Computed values

At the r2SCAN+D4 level, dimercury oxide (P3121) shows a volume of the conventional unit cell (9 atoms) of 172.3 Å³. According to HSE, Ti3TaIn2 (P-3m1) has a volume of the unit cell (6 atoms) of 109.0 Å³. According to r²SCAN, BeB2C2 (Pmm2) has a cell volume V of 78.90 Å³ and a number of atoms in the cell of 10. At the r2SCAN+rVV10 level, La2PdSe4 (P21/c) shows a conventional cell volume of 352.5 Å³ and a number of atoms in the cell of 14.